First-principles data

We ran r²SCAN on monoclinic CaAc₂B₁₀O₁₉ [C2, No. 5] and found that its mean Bader basin volume (Ca) is 12.4 Å³, its mean Bader basin volume (Ac) is 20.7 Å³, its mean Bader basin volume (B) is 1.3 Å³ and its mean Bader basin volume (O) is 14.2 Å³.

We ran r2SCAN + SOC on monoclinic Y₄TiO₄Se₄ [C2/m, No. 12] (remark: The undoped crystal's own electrons and holes change the coefficient by 10 μV/K or more up to 10¹⁸ per cm³ at 600 K and up to 10²⁰ at 900 K, and the second set's often at heavier doping and lower temperature too. Those values, of which some even have their sign reversed, hang on the gap, and on giving electrons and holes the same relaxation time. r2SCAN usually makes a gap too narrow. HSE06 gives these bands a gap of 1.18 eV) and found that its undoped carriers of each sign (300 K) is 2.8e+14 per cm³, its undoped carriers of each sign (600 K) is 5e+17 per cm³ and its undoped carriers of each sign (900 K) is 7.8e+18 per cm³.

We ran r²SCAN on orthorhombic FeNi₂Zn [Pmmm, No. 47] and found that its magnetisation is 1.02 T and its spin polarisation at Fermi level is -38 %.

We ran r²SCAN on tetragonal Na₄UO₅ [I4/m, No. 87] and found that its elastic constant (C11) is 75.7 GPa, its elastic constant (C12) is 30.5 GPa, its elastic constant (C13) is 41.7 GPa, its elastic constant (C33) is 185 GPa, its elastic constant (C44) is 45.4 GPa and its elastic constant (C66) is 48.3 GPa.